{"formula": "SrV2(P2O7)2", "sg": "#2", "xc": "r²SCAN+U", "vibrational free energy (50 K) [meV/atom]": 94, "vibrational free energy (100 K) [meV/atom]": 93, "vibrational free energy (200 K) [meV/atom]": 85, "vibrational free energy (298 K) [meV/atom]": 72, "vibrational free energy (600 K) [meV/atom]": 0.0, "vibrational free energy (1000 K) [meV/atom]": -145}